Calculated properties

Cu2MgS2Se2Si (No. 42) / DFT-r2SCAN / specific heat c_v at 298 K: 0.446 J/g·K
F6FeIn (No. 148) / r²SCAN+U / specific heat c_v at 298 K: 0.588 J/g·K
holmium oxysulfide (No. 164) / DFT-r2SCAN / specific heat c_v at 298 K: 0.266 J/g·K
monoclinic copper niobate (No. 14) / DFT-r2SCAN / specific heat c_v at 298 K: 0.489 J/g·K
BaAgSeF (P4/nmm) / DFT-r2SCAN / specific heat c_v at 298 K: 0.279 J/g·K
Mn(AsF6)2 (P-1) / r²SCAN+U+rVV10 / specific heat c_v at 298 K: 0.669 J/g·K
BaCu2SSe3Si (No. 1) / r²SCAN+rVV10 / specific heat c_v at 298 K: 0.329 J/g·K
LiFeP2O7 (P21) / r²SCAN+U / specific heat c_v at 298 K: 0.742 J/g·K